Computed values

Fe8Ni in I4/mmm, tetragonal
functional: r²SCAN + SOC
spin magnetization μ₀M: 2.49 T

Co2Pt2NiAl in C2/m, monoclinic, under uniaxial strain of +3% in the [001] direction, other dimensions fixed
functional: DFT (r2SCAN)
remark: doubtful: the cells may be in different spin or electronic states, so their differences needn't come from the stated change
net magnetization: 0.74 μB per atom

Ca4Fe2O7 in Cmce
functional: DFT (r2SCAN)
mean atomic volume: 12.5 Å³/atom

Zr2Pd2AgAuIn2 in P-4m2
functional: DFT (r2SCAN)
average imaginary part of the interband relative permittivity (800–2500 nm): 25